First-principles data

rhombohedral CdO<sub>4</sub>U, (0001) plane strained biaxially by +4.5% by PBEsol+D3(BJ) → softest optical mode frequency at q = 0 (negative if unstable) 87.66 cm⁻¹, average high-frequency dielectric constant 7.062, static refractive index n(0) averaged over directions 2.657, optical birefringence (extraordinary minus ordinary) -0.292
indium aluminum sulfide (InAlS<sub>3</sub>) (R3c) by B3LYP → theoretical band gap 2.9 eV
barium lanthanum aluminum oxide (BaLaAlO<sub>4</sub>) (Imma) by PBE0 → theoretical band gap 4.2 eV
Li2PtH6 (Fm-3m), interstitial Pt by r2SCAN with HSE06 band edges (remark: further charges may be stable) → number of unpaired electrons (q = -2) 0.00
Zr-Fe-Ni compound Zr<sub>8</sub>Fe<sub>3</sub>Ni (P422) by HSE06 → density of states N(E) averaged over approximately E<sub>F</sub> ± 0.4 eV 0.636 states/eV per atom, ω<sub>max</sub>(Γ) of the simulation cell 276.9 cm⁻¹, enthalpy of mixing ΔH<sub>mix</sub> from the I4/mcm end members Zr<sub>2</sub>Ni and Zr<sub>2</sub>Fe -3.991 meV per atom
potassium ruthenium phosphide (KRuP) (P4/nmm) by r2SCAN+rVV10 → intensity reflection coefficient at 450 nm 30 %, intensity reflection coefficient at 550 nm 36 %, intensity reflection coefficient at 633 nm 31 %, intensity reflection coefficient at 650 nm 30 %
indium titanium selenide (InTiSe<sub>2</sub>) (R-3m) by r²SCAN → local magnetic moment on Ti 0.17 Bohr magnetons
Ag<sub>2</sub>F<sub>7</sub>GaMg weberite by r²SCAN → hole mass along the b-axis 26 m_e, a-axis hole effective mass 32 m_e
magnesium cadmium telluride (MgCdTe<sub>2</sub>) (P3m1), holes by HSE06+SOC → maximum S²σ/τ at 300 K 5.6 ×10¹⁰ W/(m K² s), maximum S²σ/τ at 600 K 16 ×10¹⁰ W/(m K² s), maximum S²σ/τ at 900 K 27 ×10¹⁰ W/(m K² s)
O<sub>6</sub>Pb<sub>2</sub>SbTm (R-3) by r²SCAN (remark: without LO-TO splitting) → highest-frequency Γ mode without LO–TO splitting 751 cm⁻¹
Ce<sub>2</sub>F<sub>4</sub>Se<sub>2</sub>Sr (I4/mmm) by r²SCAN → valence-band hole effective mass within the ab plane 4.0 m_e
Tb-Au-Sn compound TbAuSn (P6<sub>3</sub>mc) by r2SCAN+SOC (remark: The undoped crystal's own electrons and holes change the coefficient by 10 μV/K or more up to 10²⁰ per cm³ at 300 K, up to 10²⁰ at 600 K and up to 10²⁰ at 900 K, and the second set's often at heavier doping and lower temperature too. Those values, of which some even have their sign reversed, hang on the overlap, and on giving electrons and holes the same relaxation time. r2SCAN can close a real gap. In the DFT code and without spin-orbit coupling, HSE06 gives these bands no gap) → n<sub>i</sub>(300 K) 2.4e+20 cm⁻³, n<sub>i</sub>(600 K) 2.7e+20 cm⁻³, n<sub>i</sub>(900 K) 3.2e+20 cm⁻³
thortveitite (O<sub>7</sub>Sc<sub>2</sub>Si<sub>2</sub>) (C2/m), silicon-on-scandium antisite, in the growth environment that most promotes this defect by r2SCAN with HSE06 band edges (remark: further charges may be stable) → ΔE<sub>f</sub>(q = +1) with the Fermi energy at the VBM -1.82 eV
silver beryllium tin sulfide (Ag<sub>2</sub>BeSnS<sub>4</sub>) (I-4) by r²SCAN → electric field gradient (EFG) V<sub>zz</sub> at sulfur nuclei 11.6 ×10²¹ V/m², quadrupole asymmetry parameter for sulfur 0.32, modulus of the sulfur nuclear quadrupole coupling e²Qq/h 19.5 MHz, highest zero-field quadrupole resonance frequency of the S nuclei 9.90 MHz
strontium niobium oxide (Sr<sub>2</sub>Nb<sub>2</sub>O<sub>7</sub>) (Cmc2<sub>1</sub>), Nb 3d core level, reference: niobium, in space group 229 by r²SCAN → binding energy relative to the valence band maximum 204.64 eV, ΔBE 2.34 eV, initial-state CLS 0.43 eV, final-state contribution to the CLS 1.91 eV
platinum indium oxide (PtIn<sub>8</sub>O<sub>8</sub>) (Fm-3m) by r²SCAN → energy above the hull (EAH) 0.0 meV per atom, E<sub>coh</sub> 4.37 eV per atom, D<sub>calc</sub> 7.64 g cm⁻³, SOC-corrected formation energy -1.568 eV per atom
strontium nickel fluoride (SrNiF<sub>6</sub>) (R-3m), under 4 GPa pressure by r²SCAN → softest optical mode frequency at q = 0 (negative if unstable) -72.29 cm⁻¹
AsSBr (P21/c), at 600 K by r2SCAN+rVV10 → phonon thermal conductivity (κ<sub>ph</sub>) 0.52 W/m-K, lattice contribution to thermal conductivity in the isotopically pure limit 0.52 W/m-K, lattice thermal conductivity at a grain size of 100 nm 0.48 W/m-K, lattice thermal diffusivity (D<sub>lat</sub>) 0.33 mm²/s, constant-volume heat capacity 1.56 MJ/(m³ K), heat-capacity-weighted mean anharmonic linewidth relative to frequency (%) 4.8
gallium iridium oxide (GaIr<sub>2</sub>O<sub>6</sub>) (P321) by PBEsol+DMFT at 600 K → magnetic-ion PDOS normalized to the total DOS at the poorer DMFT gap edge (0 when the gap is absent or determined by a wide band) 0.00 %
lithium chromium titanium sulfide (Li<sub>2</sub>Cr<sub>2</sub>TiS<sub>6</sub>) (C2/m) by r²SCAN → average QTAIM charge of Li 0.90 e, average QTAIM charge of Cr 1.41 e, average QTAIM charge of Ti 1.91 e, average QTAIM charge of S -1.09 e
lanthanum rhodium oxide (LaRhO<sub>3</sub>) (Pnma), interstitial rhodium by HSE06 → charge-state transition level (+1/0) referenced to the VBM 0.98 eV, charge-state transition level (+1/0) under the CBM 1.15 eV
yttrium chromium iridium oxide (YCrIrO<sub>6</sub>) (P-31c) by r2SCAN+U shifted to the HSE06 gap → n(0) 2.79, high-frequency relative permittivity 7.79, real part of the complex refractive index at 589 nm 0.53, optical anisotropy Δn in the long-wavelength limit 0.326, 589 nm birefringence 0.745, energy at which direct absorption first reaches 1 per micrometre 1.59 eV
Ca6Al2Sb (Immm) by r²SCAN → unscreened free-carrier plasma energy ħω_p 1.83 eV, smallest eigenvalue of the unscreened plasma frequency tensor 1.45 eV, energy of the lowest plasmon mode 10.88 eV, localized surface plasmon resonance quality factor −ε<sub>1</sub>/ε<sub>2</sub> at 633 nm 0.00, solar-weighted absorptance of an optically thick sample 48 %, visible light transmittance of a 10 nm film 35 %
FeO<sub>6</sub>SrTe (C2) by r2SCAN, with PBEsol+U's ε∞ → total (electronic + ionic) dielectric constant 16
amorphous Si78Al22 oxynitride with 76% N by r2SCAN+rVV10 (remark: a learned potential made the glass) → electronic dielectric constant ε<sub>el</sub> 3.74, static dielectric constant (electronic + ionic) 8.44
F<sub>6</sub>He<sub>2</sub>MgTi (Fm-3m) by PBEsol → softest optical mode frequency at q = 0 (negative if unstable) 71.12 cm⁻¹, average high-frequency dielectric constant 2.273, static refractive index n(0) averaged over directions 1.508, optical birefringence (extraordinary minus ordinary) 0.000
lithium lead oxide (Li<sub>2</sub>PbO<sub>2</sub>) (P-1) by r²SCAN → theoretical band gap 2.3 eV
Ca<sub>x</sub>Sr<sub>1−x</sub>Ni<sub>4</sub>O<sub>8</sub> (x = 0.4) (R-3m), randomly substituted solid solution by r2SCAN+U → mixing enthalpy 3.1 meV per atom, enthalpic interaction parameter 0.168 eV per shared site, net spin magnetization 0.00 μB/atom, D<sub>calc</sub> 4.43 g cm⁻³, (V − V<sub>Vegard</sub>)/V<sub>Vegard</sub> 0.1 %
P-3m1 NiTe2(0001) on F-43m BeS(110) by r2SCAN+rVV10 with HSE06 band edges (remark: this method failed a lab check: a barrier's change between two metals on one substrate) → n-SBH 1.66 eV, p-SBH 2.42 eV
GaTaO4 (Cmmm) by r²SCAN → ΔE(VB1–VB2) 0.42 eV
I4/mmm In(101) on Pnma GeSe(100) by r2SCAN+rVV10 with HSE06 band edges (remark: this method failed a lab check: a barrier's change between two metals on one substrate) → n-SBH 0.55 eV, p-SBH 0.78 eV
platinum silicide (101) (Pnma) on top of TmMg(110) (Pm-3m) by r2SCAN+rVV10 → closest atomic contact across the interface 2.62 Å, work function difference (PtSi minus TmMg) 1.20 eV